crystal	space group	functional	total spin moment per formula unit [μB]
Sr2LaGaO5	No. 69	r²SCAN	0.00